Calculated properties

Task: estimate the DFT (r2SCAN) result for SrRhCl6 [R-3m, #166] (remark: doubtful: it relaxed to a cell whose proportions differ from the given one's by over 8%).
Answer: unit cell volume (hexagonal axes) 603.5 Å³ and number of formula units Z 3

Q: What does SevenNet-0 (machine-learned potential) give for HfNi2Sb [P63/mmc, #194]?
A: The unit cell volume (8 atoms) is 127.1 Å³.